Computed values

Ti-Rh-Pt compound Ti4Rh3Pt2 in No. 12 / r²SCAN / electrons per atom (filled shells, Ti 3d) 2.8 / band centre from the Fermi level (filled shells, Ti 3d) -2.52 eV / electrons per atom (filled shells, Rh 4d) 8.3 / band centre from the Fermi level (filled shells, Rh 4d) -2.94 eV / electrons per atom (filled shells, Pt 5d) 8.9 / band centre from the Fermi level (filled shells, Pt 5d) -4.28 eV
Sr2CdUS5 in Cmc21 / r2SCAN+rVV10 / electrons per atom (filled shells, Cd 4d) 10 / band centre from the valence band top (filled shells, Cd 4d) -8.91 eV / electrons per atom (filled shells, U 6d) 2.4 / electrons per atom (filled shells, U 5f) 2.9 / band centre from the valence band top (filled shells, U 5f) -1.17 eV / electrons per atom (filled shells, S 3p) 5.0
lanthanum silver carbide (La2AgC) in No. 63 / r²SCAN / electrons per atom (filled shells, La 5d) 2.1 / electrons per atom (filled shells, La 4f) 0.2 / band centre from the Fermi level (filled shells, La 4f) -1.68 eV / electrons per atom (filled shells, Ag 4d) 9.8 / band centre from the Fermi level (filled shells, Ag 4d) -5.03 eV / electrons per atom (filled shells, C 2p) 3.1
strontium gallium tantalum oxide (Sr4GaTaO8) in No. 65 / r²SCAN / electrons per atom (filled shells, Ga 4s) 0.5 / band centre from the valence band top (filled shells, Ga 4s) -6.02 eV / electrons per atom (filled shells, Ga 4p) 0.7 / band centre from the valence band top (filled shells, Ga 4p) -3.68 eV / electrons per atom (filled shells, Ta 5d) 2.4 / band centre from the valence band top (filled shells, Ta 5d) -3.90 eV
AgAsF6 in P-31c / r²SCAN / electrons per atom (filled shells, F 2p) 5.6 / band centre from the valence band top (filled shells, F 2p) -4.31 eV
Na2ZnAsH in P21/m / r²SCAN / electrons per atom (filled shells, H 1s) 1.6 / band centre from the valence band top (filled shells, H 1s) -3.99 eV
yttrium nickel cobalt oxide (YNi3Co4O12) in No. 204 / r2SCAN+U / electrons per atom (filled shells, O 2p) 5.0 / band centre from the valence band top (filled shells, O 2p) -3.47 eV
potassium silver indium chloride (K2AgInCl6) in No. 14 / r2SCAN+rVV10 / electrons per atom (filled shells, In 5p) 1.4 / electrons per atom (filled shells, Cl 3p) 5.6 / band centre from the valence band top (filled shells, Cl 3p) -2.31 eV
CsNbP2O8 in No. 12 / r²SCAN / electrons per atom (filled shells, O 2p) 5.0 / band centre from the valence band top (filled shells, O 2p) -2.76 eV
indium neptunium bromide (In2NpBr6) in No. 14 / r2SCAN+U / electrons per atom (filled shells, In 5s) 2.0 / band centre from the valence band top (filled shells, In 5s) -2.01 eV / electrons per atom (filled shells, In 5p) 0.8 / electrons per atom (filled shells, Np 6d) 2.2 / electrons per atom (filled shells, Np 5f) 3.8 / band centre from the valence band top (filled shells, Np 5f) -1.63 eV
C9H12BIO5 in P-1 / r2SCAN+rVV10 / electrons per atom (filled shells, O 2p) 4.5 / band centre from the valence band top (filled shells, O 2p) -4.87 eV / electrons per atom (filled shells, I 5p) 4.9 / band centre from the valence band top (filled shells, I 5p) -1.71 eV
Mn-Fe-Al compound MnFeAl in No. 62 / r²SCAN / electrons per atom (filled shells, Mn 3d) 5.7 / band centre from the Fermi level (filled shells, Mn 3d) -2.43 eV / electrons per atom (filled shells, Fe 3d) 6.9 / band centre from the Fermi level (filled shells, Fe 3d) -2.20 eV / electrons per atom (filled shells, Al 3p) 2.6 / band centre from the Fermi level (filled shells, Al 3p) -3.51 eV
C17H17N3O3 in No. 2 / r2SCAN+rVV10 / electrons per atom (filled shells, N 2p) 3.7 / band centre from the valence band top (filled shells, N 2p) -4.27 eV
CuCr2P4O14 in No. 14 / r2SCAN+U / electrons per atom (filled shells, Cu 3d) 9.2 / band centre from the valence band top (filled shells, Cu 3d) -3.98 eV / electrons per atom (filled shells, Cr 3d) 4.0 / band centre from the valence band top (filled shells, Cr 3d) -2.27 eV / electrons per atom (filled shells, P 3p) 1.1 / band centre from the valence band top (filled shells, P 3p) -6.06 eV
neodymium iron gallium selenide (Nd3FeGaSe7) in No. 173 / r²SCAN / electrons per atom (filled shells, Nd 5d) 1.8 / electrons per atom (filled shells, Fe 3d) 6.4 / band centre from the valence band top (filled shells, Fe 3d) -3.20 eV / electrons per atom (filled shells, Ga 4s) 1.0 / band centre from the valence band top (filled shells, Ga 4s) -7.87 eV / electrons per atom (filled shells, Ga 4p) 1.7
calcium yttrium platinum phosphide (Ca2YPt7P3) in No. 119 / r²SCAN / electrons per atom (filled shells, Y 4d) 2.2 / band centre from the Fermi level (filled shells, Y 4d) -3.77 eV / electrons per atom (filled shells, Pt 5d) 8.9 / band centre from the Fermi level (filled shells, Pt 5d) -3.81 eV / electrons per atom (filled shells, P 3p) 3.8 / band centre from the Fermi level (filled shells, P 3p) -4.94 eV
Al3Cu2IrZr2Hf in No. 38 / r²SCAN / electrons per atom (filled shells, Cu 3d) 9.6 / band centre from the Fermi level (filled shells, Cu 3d) -3.49 eV / electrons per atom (filled shells, Al 3p) 2.5 / band centre from the Fermi level (filled shells, Al 3p) -2.98 eV
copper scandium telluride (CuSc5Te8) in No. 216 / r2SCAN+rVV10 / electrons per atom (filled shells, Cu 3d) 9.8 / band centre from the valence band top (filled shells, Cu 3d) -1.68 eV / electrons per atom (filled shells, Sc 3d) 1.6 / band centre from the valence band top (filled shells, Sc 3d) -2.19 eV / electrons per atom (filled shells, Te 5s) 1.8 / band centre from the valence band top (filled shells, Te 5s) -10.75 eV
potassium sodium bismuth antimonide (K4Na2BiSb) in No. 187 / r2SCAN+rVV10 / electrons per atom (filled shells, Sb 5s) 1.8 / band centre from the valence band top (filled shells, Sb 5s) -7.56 eV / electrons per atom (filled shells, Sb 5p) 4.8 / band centre from the valence band top (filled shells, Sb 5p) -0.65 eV
rubidium sodium hafnium telluride (RbNaHfTe3) in No. 15 / r2SCAN+rVV10 / electrons per atom (filled shells, Rb 4p) 6.0 / band centre from the valence band top (filled shells, Rb 4p) -11.24 eV / electrons per atom (filled shells, Hf 5d) 2.7 / electrons per atom (filled shells, Te 5s) 1.8 / band centre from the valence band top (filled shells, Te 5s) -10.45 eV / electrons per atom (filled shells, Te 5p) 4.8
Pt-Rh-Ga compound Pt2RhGa in No. 123 / r²SCAN / electrons per atom (filled shells, Pt 5d) 8.9 / band centre from the Fermi level (filled shells, Pt 5d) -3.58 eV / electrons per atom (filled shells, Rh 4d) 8.3 / band centre from the Fermi level (filled shells, Rh 4d) -2.46 eV / electrons per atom (filled shells, Ga 4s) 1.2 / band centre from the Fermi level (filled shells, Ga 4s) -6.98 eV
K2HgPu3O12 in P-1 / r2SCAN+U / electrons per atom (filled shells, Pu 5f) 4.8 / band centre from the valence band top (filled shells, Pu 5f) -1.93 eV / electrons per atom (filled shells, O 2p) 4.5 / band centre from the valence band top (filled shells, O 2p) -2.34 eV
CaTiPt2Zn in I-4m2 / r²SCAN / electrons per atom (filled shells, Ti 3d) 2.9 / band centre from the Fermi level (filled shells, Ti 3d) -2.36 eV / electrons per atom (filled shells, Pt 5d) 9.2 / band centre from the Fermi level (filled shells, Pt 5d) -3.79 eV / electrons per atom (filled shells, Zn 3d) 10 / band centre from the Fermi level (filled shells, Zn 3d) -7.32 eV
Na2AsS3 in No. 12 / r²SCAN / electrons per atom (filled shells, As 4s) 1.4 / band centre from the valence band top (filled shells, As 4s) -12.28 eV / electrons per atom (filled shells, As 4p) 2.8 / electrons per atom (filled shells, S 3p) 4.8 / band centre from the valence band top (filled shells, S 3p) -1.62 eV
La-Pd-In-Sn compound La2Pd4InSn3 in No. 115 / r²SCAN / electrons per atom (filled shells, La 5d) 2.0 / band centre from the Fermi level (filled shells, La 5d) -2.09 eV / electrons per atom (filled shells, La 4f) 0.1 / band centre from the Fermi level (filled shells, La 4f) -1.68 eV / electrons per atom (filled shells, Pd 4d) 9.3 / band centre from the Fermi level (filled shells, Pd 4d) -3.28 eV
SrLa2As3 in P-3m1 / r2SCAN+rVV10 / electrons per atom (filled shells, La 5d) 2.0 / electrons per atom (filled shells, La 4f) 0.2 / band centre from the Fermi level (filled shells, La 4f) -0.68 eV / electrons per atom (filled shells, As 4s) 1.6 / band centre from the Fermi level (filled shells, As 4s) -9.09 eV / electrons per atom (filled shells, As 4p) 4.1
SrMg3Si2 in C2/m / r²SCAN / electrons per atom (filled shells, Si 3p) 4.3 / band centre from the Fermi level (filled shells, Si 3p) -1.96 eV
MgPtCuZn in F-43m / r²SCAN / electrons per atom (filled shells, Pt 5d) 9.4 / band centre from the Fermi level (filled shells, Pt 5d) -3.49 eV / electrons per atom (filled shells, Cu 3d) 9.8 / band centre from the Fermi level (filled shells, Cu 3d) -3.10 eV / electrons per atom (filled shells, Zn 3d) 10 / band centre from the Fermi level (filled shells, Zn 3d) -7.45 eV
PuLi2PN in No. 140 / r²SCAN / electrons per atom (filled shells, N 2p) 4.0 / band centre from the valence band top (filled shells, N 2p) -2.70 eV
calcium magnesium iridium oxide (Ca2MgIrO6) in No. 12 / r²SCAN / electrons per atom (filled shells, Ir 5d) 6.0 / band centre from the valence band top (filled shells, Ir 5d) -5.35 eV / electrons per atom (filled shells, O 2p) 5.1 / band centre from the valence band top (filled shells, O 2p) -3.02 eV
cerium silver zinc fluoride (CeAg2ZnF8) in No. 2 / r²SCAN / electrons per atom (filled shells, Ag 4d) 9.9 / band centre from the valence band top (filled shells, Ag 4d) -0.66 eV / electrons per atom (filled shells, Ce 5d) 1.1 / band centre from the valence band top (filled shells, Ce 5d) -5.18 eV / electrons per atom (filled shells, Ce 4f) 0.8 / band centre from the valence band top (filled shells, Ce 4f) -3.08 eV
CuBiLaBaO5 in No. 99 / r2SCAN+U / electrons per atom (filled shells, Ba 5p) 5.9 / band centre from the valence band top (filled shells, Ba 5p) -11.86 eV / electrons per atom (filled shells, La 5d) 1.1 / band centre from the valence band top (filled shells, La 5d) -3.51 eV / electrons per atom (filled shells, La 4f) 0.2 / band centre from the valence band top (filled shells, La 4f) -2.36 eV